At the r²SCAN+rVV10, without spin-orbit coupling, averaged at 300 K, over all directions level, tetragonal Rb2Ge2Se5 in I-42m, No. 121 shows a mean hole effective mass mh* of 1.10 m_0.